Simulation summary

ordered Zn0.5Hg0.5Se0.5Te0.5 (#156) by MACE-MPA-0 (machine-learned potential) => cell volume 121.1 Å³, number of atoms in the cell 4, volume per atom 30.27 Å³
AlB2-type calcium diboride by GGA-PBE => cell volume (Z = 1) 36.54 Å³, volume per atom 12.18 Å³
ordered Hf0.75Zr0.25S2 (#10) by GGA-PBEsol (remark: doubtful: two programs disagree under PBEsol) => cell volume (12 atoms) 266.8 Å³
Ge2Li4N6Sr3 (#12) by LDA => cell volume 375.8 Å³, number of formula units Z 2, volume per atom 12.53 Å³
Hf2Re3W (#194) by GGA-PBE => cell volume 211.9 Å³, number of formula units Z 2
Al3InSb4 (#8) by BEEF-vdW => cell volume 514.0 Å³, number of formula units Z 2
CdPd2Zn (#225) by MACE-MPA-0 (machine-learned potential) => cell volume 257.7 Å³, number of formula units Z 4
PbTiCl6 (R3) by PBE+D3(BJ) => cell volume (hexagonal axes) 652.8 Å³, number of formula units Z 3
NbRuSi (#187) by HSE => cell volume 43.70 Å³, number of formula units Z 1
SiCO4 (P2) by CHGNet 0.3.0 (machine-learned potential) => cell volume 179.9 Å³, number of formula units Z 3
OSb2Sr4 (#107) by HSEsol => cell volume (Z = 2) 416.8 Å³
AlMnPt (#194) by GGA-PBE => cell volume (6 atoms) 88.50 Å³, volume per atom 14.75 Å³
willemite-II trisilicon tetranitride by GGA-PBEsol => cell volume (28 atoms) 269.3 Å³
TiWInC (P63mc) by r²SCAN => cell volume (8 atoms) 116.6 Å³
cubic boron monoarsenide (#216) by PBE+D3(BJ) => cell volume 109.0 Å³, number of formula units Z 4
BGeNi2Pr (#63) by GGA-PBE => cell volume 307.4 Å³, number of atoms in the cell 20, volume per atom 15.37 Å³
ScNbRuFe (F-43m) by MACE-MPA-0 (machine-learned potential) => cell volume (16 atoms) 250.6 Å³
Ruddlesden–Popper Cd2F7K3 (#139) by r²SCAN => cell volume 423.8 Å³, number of atoms in the cell 24, volume per atom 17.66 Å³
BaSe2Ta (#187) by PET-OMAD-S (machine-learned potential) => cell volume 104.8 Å³, number of formula units Z 1
Hf5W (#123) by HSE => cell volume (Z = 1) 129.5 Å³, volume per atom 21.58 Å³
O6Sr2TiZr (#25) by rigid-ion Morse (force field) (remark: doubtful) => cell volume 133.1 Å³, number of formula units Z 1
Pd4TiZn3 (#229) by r²SCAN => cell volume (Z = 2) 230.4 Å³
Ba2ZnSe3 (Pnma) by r²SCAN => cell volume 722.4 Å³, number of atoms in the cell 24
AlAuS2 (#49) by LDA => cell volume (8 atoms) 166.3 Å³, volume per atom 20.79 Å³